DFT results

| formula | theory | remark | result |
|---|---|---|---|
| WN(0001) (P-6m2)/Lu2Si2O7(110) (C2/m) | r2SCAN+rVV10 | this method failed a lab check: work of separation | work of interfacial separation 1.74 J m-2 |
| TiB2(10-11) (P6/mmm)/ScAl3(100) (Pm-3m) | r2SCAN+rVV10 | - | work of interfacial separation 3.12 J m-2; shortest film–substrate distance 2.27 Å; Φ(TiB2) − Φ(ScAl3) 0.850 eV |
| Sn(100) (I41/amd)/YGe(001) (Cmcm), lattice match 3 | r2SCAN+rVV10 | - | work of interfacial separation 1.32 J m-2; shortest film–substrate distance 2.82 Å; Φ(Sn) − Φ(YGe) 0.921 eV |
| MgAs4(100) (P41212)/Sr3Ti2O7(001) (I4/mmm), lattice match 2 | r2SCAN+rVV10 | - | work of interfacial separation 0.512 J m-2; shortest film–substrate distance 1.90 Å; interface dipole 1.39 eV |
| LaH2(111) (Fm-3m)/Zr3Al3C5(0001) (P63/mmc) | r2SCAN+rVV10 | - | work of interfacial separation 1.87 J m-2; shortest film–substrate distance 1.86 Å; Φ(LaH2) − Φ(Zr3Al3C5) -1.90 eV |
| Cu(111) on ZrN(110) (rock salt structure) | r2SCAN+rVV10 | - | work of separation (WoS) 2.73 J m-2; min(W_sep, 2γ_metal) 2.73 J m-2; equilibrium contact angle 62 degrees; interfacial separation 2.25 Å |
| Fm-3m LaBi(100) on P4/mmm FePt(101) | r2SCAN+rVV10 | - | work of interfacial separation 2.03 J m-2; shortest film–substrate distance 2.73 Å; Φ(LaBi) − Φ(FePt) -1.02 eV |
| CoPt(101) (P4/mmm)/CaAl4O7(100) (C2/c) | r2SCAN+rVV10 | this method failed a lab check: work of separation | work of interfacial separation 0.869 J m-2 |
| P-6m2 MoP(10-11) on P42/mnm TiO2(100) | r2SCAN+rVV10 | this method failed a lab check: work of separation | work of interfacial separation 1.28 J m-2 |
| CuSe2(010) (Pnnm)/TaN(100) (Fm-3m), lattice match 2 | r2SCAN+rVV10 | - | work of interfacial separation 1.75 J m-2; shortest film–substrate distance 2.61 Å; Φ(CuSe2) − Φ(TaN) 2.26 eV |
| Ru(0001) (P63/mmc)/Pd(111) (Fm-3m), lattice match 2 | r2SCAN+rVV10 | - | work of interfacial separation 4.42 J m-2; shortest film–substrate distance 2.46 Å; Φ(Ru) − Φ(Pd) -0.277 eV |
| BN(0001) (P63/mmc)/ThS2(100) (Pnma), lattice match 2 | r2SCAN+rVV10 | - | work of interfacial separation 0.256 J m-2; shortest film–substrate distance 3.20 Å; interface dipole -0.269 eV |